Computed values

DFT (r2SCAN) run on a-Ta63Zr37 (remark: a learned potential made the glass; some cells are partly ordered; not converged) finished: thermopower at 300 K = 3.3 μV/K
DFT (r2SCAN) run on a-W33Zr67 (remark: a learned potential made the glass; some cells are partly ordered; not converged) finished: thermopower at 300 K = 1.4 μV/K
DFT (r2SCAN) run on a-Ni46Zr54 (remark: a learned potential made the glass; not converged) finished: thermopower at 300 K = 0.6 μV/K